Calculations on CsZrF5 in C2/c (element: F, temperature: 800, vacancies: 0) with PET-MAD, by classical dynamics (remark: an upper limit, from simulated cells that differ widely) yield a log₁₀ D_tr of F in the defect-free crystal at 800 K (uMLIP-MD, value or upper bound) of -6.58 cm²/s. With PET-MAD, by classical dynamics, we obtain for ScZrF7 in Cmmm (element: F, temperature: 800, vacancies: 0) a log₁₀ D_tr of F in the defect-free crystal at 800 K (uMLIP-MD, value or upper bound) of -5.84 cm²/s, a decimal logarithm of the perfect-crystal fluorine-ion conductivity at 800 K (universal-potential molecular dynamics, estimate or upper limit) of -1.15 S/cm and an activation energy for F diffusion in the perfect crystal from MD with a universal potential of 0.29 eV.